Computed values

cubic mercury cadmium sulfide HgCd3S4 [P-43m, cubic], CB electrons by r²SCAN+SOC -> (PF/τ)_max (300 K) 1.4 ×10¹⁰ W/(m K² s), (PF/τ)_max (600 K) 3.8 ×10¹⁰ W/(m K² s), (PF/τ)_max (900 K) 6.9 ×10¹⁰ W/(m K² s)